Calculated properties

r²SCAN+rVV10 gives orthorhombic rubidium metatitanate in Cmcm a crystallographic density D$_x$ of 4.31 g/cc, an energy relative to the most stable decomposition products of -52 meV/atom and a cohesion energy of 5.20 eV atom⁻¹.
r²SCAN+rVV10 gives SrCl2 in P63mc a crystallographic density D$_x$ of 3.09 g/cc and a cohesion energy of 4.37 eV atom⁻¹. Experiment gives SrCl2 (Fm-3m) a cohesive energy of 295.2 kcal/mol. Experiment gives SrCl2 (cubic, Fm-3m) a density of 3.052 g/cm³ (298 K).
DFT (r2SCAN) gives AgSbF8 in C2/m a crystallographic density D$_x$ of 4.39 g/cc, an energy relative to the most stable decomposition products of 30 meV/atom and a cohesion energy of 3.12 eV atom⁻¹.
r²SCAN+rVV10 gives tetragonal cesium hexachlororuthenate(IV) in I4/mmm a crystallographic density D$_x$ of 3.71 g/cc, an energy relative to the most stable decomposition products of -98 meV/atom and a cohesion energy of 3.41 eV atom⁻¹.
DFT (r2SCAN) gives rhombohedral Fe$_3$Ni$_3$Ge$_2$ in R3m a crystallographic density D$_x$ of 8.67 g/cc, an energy relative to the most stable decomposition products of 42 meV/atom, a cohesion energy of 4.60 eV atom⁻¹ and a DOS at E$_F$ of 0.44 per eV per atom.
DFT (r2SCAN) gives BaCo5Sb3 in Cmcm a crystallographic density D$_x$ of 7.84 g/cc, an energy relative to the most stable decomposition products of 226 meV/atom, a cohesion energy of 3.80 eV atom⁻¹ and a DOS at E$_F$ of 0.47 per eV per atom.
DFT (PBE) predicts that VOs in Pm-3m has a crystallographic density D$_x$ of 14.55 g/cc, an energy relative to the most stable decomposition products of 9 meV/atom, a cohesion energy of 7.12 eV atom⁻¹ and a DOS at E$_F$ of 1.41 per eV per atom.
r²SCAN+rVV10 predicts that orthorhombic CaPdSb in Pnma has a crystallographic density D$_x$ of 6.65 g/cc, an energy relative to the most stable decomposition products of -58 meV/atom, a cohesion energy of 4.17 eV atom⁻¹ and a DOS at E$_F$ of 0.44 per eV per atom.